Computed values

Calculations on WZ gallium monoarsenide with PBEsol yield a unit cell volume of 90.56 Å³ and a number of atoms in the cell of 4.